Computed values

r²SCAN predicts that YGa3 in Pm-3m (remark: the crystal is unstable) has an energy released on reaction with solid magnesium of 1.48 eV per Mg atom.